## BaLu2O4 [Pnma]
DFT-r2SCAN results
total spin moment: 0.00 μB/formula unit

## Fe3Y [R-3m, no. 166]
RPBE results
magnetic moment: 6.06 μB/formula unit